Computed values

We ran DFT-r2SCAN on tetragonal Al2 Au2 Sr1 (space group No. 129) and found that its cell volume per atom is 21.2 Å3/atom.
When NaCl-type lanthanum monoxide ((001) biaxial strain, ε = +1.5%) is calculated with DFT-PBEsol, the cell volume per atom is 16.9 Å3/atom.
When cubic Ca4 Na1 O12 Ta3 (space group No. 229) is calculated with r2SCAN+rVV10, the cell volume per atom is 12.8 Å3/atom.
We ran r2SCAN+rVV10 on triclinic Au2 I8 K1 U1 (space group No. 2) and found that its cell volume per atom is 40.5 Å3/atom.